We ran HSE06+D3 on SrSbS2F (Pnma) and found that its unit cell volume (Z = 4) is 413.6 Å³.

We ran mBEEF on PdTa3 (Pm-3n) and found that its unit-cell volume is 133.6 Å³ and its number of formula units Z is 2.

When Hg2As3I (C2/c) is calculated with r²SCAN+rVV10, the conventional cell volume (Z = 4) is 641.3 Å³.

When Ga3ZnIr4Y2 (P-4m2) is calculated with DFT (r2SCAN), the unit-cell volume is 178.5 Å³ and the number of formula units Z is 1.

We ran DFT (r2SCAN) on HfZr2O6 (I4/mmm) and found that its cell volume V (Z = 2) is 195.8 Å³.

When HPC-Bi2O3 is calculated with r²SCAN+rVV10, the unit cell volume (Z = 4) is 299.2 Å³.

When Al2AsBi (R3m) is calculated with DFT (PBE), the unit cell volume (hexagonal axes, 12 atoms) is 337.4 Å³.

When Ga4NP2Sb (Pmm2) is calculated with DFT (LDA), the unit-cell volume (Z = 1) is 152.1 Å³ and the volume per atom is 19.02 Å³.

When Bi2CdMgLi2 (P-4m2) is calculated with SG4, the unit cell volume is 155.4 Å³ and the number of atoms in the cell is 6.

When NbTaC2 (P-6m2) is calculated with DFT (r2SCAN), the unit-cell volume is 52.45 Å³, the number of formula units Z is 1 and the volume per atom is 13.11 Å³.

We ran PET-OMat-S (machine-learned potential) on SnPt3 (P63/mmc) and found that its unit cell volume is 133.8 Å³ and its number of atoms in the cell is 8.

We ran PET-OMat-S (machine-learned potential) on Li2CdI4 (I-42m) and found that its unit cell volume is 546.2 Å³ and its number of formula units Z is 2.

We ran r²SCAN+rVV10 on SnBiRbS3 (P21/m) and found that its cell volume is 351.8 Å³ and its number of atoms in the cell is 12.

We ran r²SCAN+U on PdCoKF6 (P1) and found that its volume of the conventional unit cell is 130.5 Å³ and its number of atoms in the cell is 9.

When In2P2O7 (R-3) is calculated with r²SCAN+U, the cell volume (hexagonal axes) is 612.1 Å³ and the number of formula units Z is 3.

When MnAu5 (Cmmm) is calculated with DFT (PBEsol), the volume of the unit cell (Z = 2) is 199.1 Å³.

We ran DFT (r2SCAN) on BiTlTe2 (R-3m) and found that its unit cell volume (hexagonal axes, 12 atoms) is 428.2 Å³.

When BeAg2SiS4 (I-4) is calculated with hybrid DFT (HSE06), the unit cell volume (16 atoms) is 307.0 Å³.

When TiRb2O3 (Cmce) is calculated with DFT (r2SCAN), the unit cell volume (48 atoms) is 956.6 Å³.

We ran MACE-MPA-0 (machine-learned potential) on PbSnFe10 (C2/m) and found that its volume of the conventional unit cell (Z = 2) is 322.0 Å³.

We ran r²SCAN+rVV10 on ZrHf3O2 (C2/m) and found that its unit cell volume is 366.5 Å³, its number of formula units Z is 4 and its volume per atom is 15.27 Å³.

When InMg2LiF8 (P2/c) is calculated with DFT (r2SCAN), the volume of the conventional unit cell (Z = 2) is 266.9 Å³.

We ran DFT (LDA) on CuCdGaSe3 (Cm) and found that its cell volume V (12 atoms) is 277.2 Å³.

We ran MACE-MPA-0 (machine-learned potential) on InAg8Au2Sb (C2/m) and found that its unit cell volume is 455.7 Å³ and its number of formula units Z is 2.

When CAl4Cl6O (R3m) is calculated with rVV10, the volume of the unit cell (hexagonal axes, 36 atoms) is 934.9 Å³.

We ran DFT (r2SCAN) on ordered CdSe0.8Te0.2 (R3m) and found that its unit cell volume (hexagonal axes) is 902.0 Å³, its number of atoms in the cell is 30 and its volume per atom is 30.07 Å³.

We ran DFT (r2SCAN) on SnBa (Cmcm) and found that its volume of the conventional unit cell is 319.6 Å³, its number of atoms in the cell is 8 and its volume per atom is 39.95 Å³.

We ran DFT (r2SCAN) on ZnBaO2 (P3121) and found that its volume of the conventional unit cell is 202.0 Å³ and its number of atoms in the cell is 12.

We ran DFT (r2SCAN) on FeMn2Si (F-43m) and found that its unit-cell volume (16 atoms) is 180.6 Å³ and its volume per atom is 11.29 Å³.

We ran MACE-MPA-0 (machine-learned potential) on M'-TaLuO4 (remark: doubtful: it relaxed to a cell whose proportions differ from the given one's by over 8%) and found that its unit-cell volume (12 atoms) is 151.5 Å³ and its volume per atom is 12.63 Å³.

We ran DFT (r2SCAN) on VFeO3 (R3) (remark: doubtful) and found that its conventional cell volume (hexagonal axes, Z = 6) is 300.3 Å³ and its volume per atom is 10.01 Å³.

We ran DFT (PBEsol) on antifluorite Li2Se (Fm-3m) and found that its unit cell volume (12 atoms) is 210.9 Å³.